Nb₅Ir₄Au (P4/mmm, tetragonal) / r2SCAN / energy above hull 9 meV/atom / cohesive energy 6.92 eV/atom / states at Fermi level 0.77 per eV per atom / unenhanced Sommerfeld coefficient 18.2 mJ/(mol K²) / density 14.71 g/cm³ / formation energy with spin-orbit coupling -0.514 eV/atom
SrSn₂ (Fd3̄m, cubic) / r2SCAN / energy above hull 143 meV/atom / cohesive energy 3.23 eV/atom / states at Fermi level 0.30 per eV per atom / unenhanced Sommerfeld coefficient 2.13 mJ/(mol K²) / density 5.93 g/cm³ / formation energy with spin-orbit coupling -0.459 eV/atom
La₂Pd₃AgGa₄ (P4̄m2, tetragonal) / r2SCAN / energy above hull 24 meV/atom / cohesive energy 4.20 eV/atom / states at Fermi level 0.63 per eV per atom / unenhanced Sommerfeld coefficient 14.9 mJ/(mol K²) / density 8.18 g/cm³
CaRh₂Zn₄ (P4₂/mnm, tetragonal) / r2SCAN / energy above hull 89 meV/atom / cohesive energy 3.09 eV/atom / states at Fermi level 0.38 per eV per atom / unenhanced Sommerfeld coefficient 6.23 mJ/(mol K²) / density 7.32 g/cm³